Computed values

Task: estimate the r²SCAN+rVV10 with HSE06 band edges result for P63mc AlN(11-20) on C2/c Nb2O5(100).
Answer: valence band offset E$_v$(AlN) − E$_v$(Nb$_2$O$_5$) 0.67 eV and conduction band offset E$_c$(AlN) − E$_c$(Nb$_2$O$_5$) 2.20 eV

Task: estimate the r²SCAN+rVV10 with HSE06 band edges result for Na$_3$As (10-11) on a SrP (10-10) substrate.
Answer: valence band offset E$_v$(Na$_3$As) − E$_v$(SrP) -0.40 eV and conduction band offset E$_c$(Na$_3$As) − E$_c$(SrP) -0.82 eV

Q: What does r²SCAN+rVV10 with HSE06 band edges give for P-4m2 InGaSb2(100) [zincblende (110)] on F-43m CdTe(110)?
A: The valence band offset E$_v$(InGaSb$_2$) − E$_v$(CdTe) is 0.761 eV and the conduction band offset E$_c$(InGaSb$_2$) − E$_c$(CdTe) is -0.418 eV.

Q: What does r²SCAN+rVV10 with HSE06 band edges give for NaBr (100) on a BaS$_3$ (001) substrate, fit 2?
A: The valence band offset E$_v$(NaBr) − E$_v$(BaS$_3$) is -0.580 eV and the conduction band offset E$_c$(NaBr) − E$_c$(BaS$_3$) is 2.31 eV.

Task: estimate the r²SCAN+rVV10 with HSE06 band edges result for R-3m MgCN2(01-12) on Pm-3m CsPbF3(100).
Answer: valence band offset E$_v$(MgCN$_2$) − E$_v$(CsPbF$_3$) 0.267 eV and conduction band offset E$_c$(MgCN$_2$) − E$_c$(CsPbF$_3$) 2.53 eV

Task: estimate the r²SCAN+rVV10 with HSE06 band edges result for trigonal SiO$_2$ (10-10) on an InGaN$_2$ (010) [wurtzite (10-10)] substrate.
Answer: valence band offset E$_v$(SiO$_2$) − E$_v$(InGaN$_2$) -2.70 eV and conduction band offset E$_c$(SiO$_2$) − E$_c$(InGaN$_2$) 3.57 eV

Q: What does r²SCAN+rVV10 with HSE06 band edges give for Fm-3m CaF2(111) on P63mc GaN(0001)B, fit 2?
A: The valence band offset E$_v$(CaF$_2$) − E$_v$(GaN) is -4.03 eV and the conduction band offset E$_c$(CaF$_2$) − E$_c$(GaN) is 2.26 eV.

Task: estimate the r²SCAN+rVV10 with HSE06 band edges result for Te$_2$O$_5$ (001) on a BaO$_2$ (110) substrate.
Answer: valence band offset E$_v$(Te$_2$O$_5$) − E$_v$(BaO$_2$) -2.36 eV and conduction band offset E$_c$(Te$_2$O$_5$) − E$_c$(BaO$_2$) -2.88 eV